Q: What does r²SCAN+rVV10 give for MgCd2Se2S (Cmc21)?
A: The density is 4.61 g/cc, the energy relative to competing phases is 42 meV/atom and the atomisation energy per atom is 3.17 eV atom⁻¹.